First-principles data

Formula & Symmetry & Theory & Effective mass of holes in the a direction [m_e] & mh* along c [m_e] & b-axis hole effective mass [m_e] \\
\hline
Cs3PdO2 & Pnnm & r2SCAN+rVV10 & 4.7 & 5.5 & 16 \\